At the r2SCAN meta-GGA level, Sc6Ga2CO (P4/mmm, tetragonal) shows a Sc 3d contribution to N(EF) in states per eV per Sc atom of 0.81, a Ga 4s contribution to N(EF) in states per eV per Ga atom of 0.002, a Ga 4p contribution to N(EF) in states per eV per Ga atom of 0.036, a C 2p contribution to N(EF) in states per eV per C atom of 0.042 and an O 2p contribution to N(EF) in states per eV per O atom of 0.024.
According to r²SCAN+rVV10, Sb(SO4)2 (P-3m1, trigonal) has a Sb 5s contribution to N(EF) in states per eV per Sb atom of 0.79, a Sb 5p contribution to N(EF) in states per eV per Sb atom of 0.001, a S 3p contribution to N(EF) in states per eV per S atom of 0.025 and an O 2p contribution to N(EF) in states per eV per O atom of 0.096.